Task: estimate the r2SCAN result for CsIO$_4$ (No. 62).
Answer: mean on site force constant (Cs) 30 N/m, mean on site force constant (I) 1001 N/m and mean on site force constant (O) 229 N/m